DFT results

ErAG (erbium aluminum garnet) | DFT (r2SCAN) (remark: 4f levels left out) | E_hull: 0.0 meV/atom | crystal density: 6.48 g/cm³ [experiment: density 6.43 g/cm³ (garnet)]